r²SCAN gives Ta3WNi2 in Fmm2 a magnetic moment of 0.00 μB/formula unit.
r2SCAN+D4 gives V2O5 in C2/m a magnetic moment of 0.00 μB/formula unit.
r²SCAN predicts that UPd2Se4 in I41/a has a magnetic moment of 2.00 μB/formula unit.
MS1 predicts that PtCo4Mo2GeSi4 in I4mm (remark: another spin order may be lower) has a magnetic moment of 3.78 μB/formula unit.